DFT results

[HISS] GdNi7O12 [Im-3], Ge substituting for Ni (6-fold site), 1 in 14 (remark: doubtful: the cell isn't fully relaxed): average DOS within approximately ±0.4 eV of the Fermi level = 0.075 states/eV per atom, spin polarization near the Fermi level = 100 %, net magnetic moment of the simulation cell (spin only) = 28 μ_B, maximum local spin moment = 6.971 μ_B
[r2SCAN + SOC] FePSe [P21/c], electrons (remark: The undoped crystal's own electrons and holes change the coefficient by 10 μV/K or more up to 10¹⁹ per cm³ at 900 K, and the second set's often at heavier doping and lower temperature too. Those values hang on the gap, and on giving electrons and holes the same relaxation time. r2SCAN usually makes a gap too narrow): Seebeck coefficient (1e+18 cm⁻³ doping, 600 K) = -841 uV/K, Seebeck coefficient (1e+19 cm⁻³ doping, 600 K) = -643 uV/K, Seebeck coefficient (1e+20 cm⁻³ doping, 600 K) = -445 uV/K, Seebeck coefficient (1e+21 cm⁻³ doping, 600 K) = -248 uV/K